Calculated properties

Formula & Space group & Theory & Remark & Result \\
\hline
Sr$_{2}$HgP$_{2}$ & I4/mmm, #139 & SOGGA & - & volume of the conventional unit cell (Z = 2) 298.0 Å³ \\
Zn$_{2}$GaIn$_{3}$O$_{8}$ & R$\bar{3}$m, #166 & AM05 & - & cell volume (hexagonal axes) 512.2 Å³; number of atoms in the cell 42 \\
Cs$_{2}$NaRhI$_{4}$Br$_{2}$ & C2/m, #12 & LDA & - & cell volume V (20 atoms) 694.2 Å³; volume per atom 34.71 Å³ \\
RaGe$_{2}$Te$_{3}$Se$_{2}$ & Fd$\bar{3}$m, #227 & r2SCAN+rVV10 & - & unit-cell volume (Z = 16) 4269 Å³ \\
InGaSb$_{2}$Se$_{2}$ & Pm, #6 & PET-OMAD-S+D3(BJ) (machine-learned potential) & - & unit cell volume 169.2 Å³; number of formula units Z 1; volume per atom 28.19 Å³ \\
Zn$_{3}$Hg$_{3}$Se$_{5}$Te & P3m1, #156 & SG4 & - & unit cell volume (Z = 1) 317.3 Å³ \\
Mn$_{2}$MoN & R$\bar{3}$m, #166 & PET-OMat-S (machine-learned potential) & not the ground state & unit cell volume (hexagonal axes, Z = 3) 135.3 Å³ \\
VAu & Pm$\bar{3}$m, #221 & PET-OMat-S (machine-learned potential) & - & unit cell volume 33.08 Å³; number of atoms in the cell 2; volume per atom 16.54 Å³ \\
Fe$_{3}$PbSb$_{2}$ & P$\bar{6}$m2, #187 & HSE & - & cell volume V 124.1 Å³; number of formula units Z 1; volume per atom 20.68 Å³ \\
CaSb$_{2}$S$_{3}$O & Cm, #8 & vdW-DF2 & doubtful: it relaxed to a cell whose proportions differ from the given one's by over 8% & cell volume 377.2 Å³; number of atoms in the cell 14 \\
Cs$_{2}$MgI$_{4}$ & I4/mmm, #139 & PET-OMAD-S (machine-learned potential) & - & volume of the conventional unit cell (Z = 2) 622.0 Å³ \\
NbCr$_{4}$C$_{3}$ & R$\bar{3}$m, #166 & r²SCAN & - & conventional cell volume (hexagonal axes) 267.4 Å³; number of atoms in the cell 24; volume per atom 11.14 Å³ \\
LaNiRuGe$_{2}$ & I$\bar{4}$m2, #119 & r2SCAN+rVV10 & - & volume of the conventional unit cell (Z = 2) 178.8 Å³ \\
melilite-type Ca$_{2}$ZnSi$_{2}$O$_{7}$ & - & BLYP & - & unit cell volume 323.5 Å³; number of atoms in the cell 24 \\
TaSe$_{2}$Cl$_{2}$ & C2/m, #12 & r2SCAN+rVV10 & - & volume of the conventional unit cell (20 atoms) 464.4 Å³; volume per atom 23.22 Å³ \\
Ge2Mn6SiSn3Y & P-6m2 & GGA-PBE & - & unit-cell volume 206.3 Å³; number of atoms in the cell 13 \\
SrLaZn$_{2}$Si$_{2}$ & C2/c, #15 & PET-OMat-S (machine-learned potential) & - & volume of the conventional unit cell 1117 Å³; number of formula units Z 8; volume per atom 23.27 Å³ \\
K$_{2}$CuTaSe$_{4}$ & Fddd, #70 & r²SCAN & - & unit cell volume 1891 Å³; number of atoms in the cell 64 \\
MgZrPd$_{2}$ & I4/mmm, #139 & BEEF-vdW & - & unit cell volume 143.4 Å³; number of atoms in the cell 8 \\
MgY$_{3}$N & Pm$\bar{3}$m, #221 & r²SCAN & - & volume of the conventional unit cell (Z = 1) 116.2 Å³; volume per atom 23.24 Å³ \\
KNa$_{2}$Tl$_{3}$Br$_{6}$ & C2/m, #12 & r2SCAN+rVV10 & - & volume of the conventional unit cell (Z = 2) 773.5 Å³; volume per atom 32.23 Å³ \\
Cd3MgS2Te2 & R3m & GGA-PBEsol & - & unit cell volume (hexagonal axes) 691.4 Å³; number of formula units Z 3 \\
Mg4TeSe3 & Pm-3m & r2SCAN-L & - & unit cell volume 174.1 Å³; number of formula units Z 1 \\
CrCo2Ni5 & Pbam & r²SCAN & - & unit cell volume (Z = 2) 174.6 Å³; volume per atom 10.91 Å³ \\